DFT results

Ca₃Mg₃Ge₂O₂ in Fmm2 was studied in rev-vdW-DF2 (remark: doubtful: it includes the strain energy of another functional's geometry), where its mixing energy relative to Ca₃GeO and Mg₃GeO in the Imma structure equals 10.55 meV atom⁻¹.